1. AlB2-type MnB2 (P6/mmm): vdW-DF2 v_L 8.51 km/s, transverse elastic wave velocity 5.08 km/s, Debye temperature 818 K [experimental value: Debye temperature 632 K (calorimetric, low-temperature specific heat)]
2. amorphous B₀.₅₃Si₀.₄₇O₀.₇₇₉N₀.₆₃₇: r2SCAN+rVV10 (remark: a learned potential made the glass) v_L 7.16 km/s, transverse acoustic velocity 4.09 km/s
3. hcp Tc (P63/mmc): revPBE+D3 v_L 6.77 km/s, transverse elastic wave velocity 3.66 km/s, Debye temperature 505 K [experimental value: longitudinal speed of sound 6220 m/s (hcp, polycrystal, 298 K), transverse speed of sound 3270 m/s (hcp, polycrystal, 298 K), Debye temperature 411 K (A3)]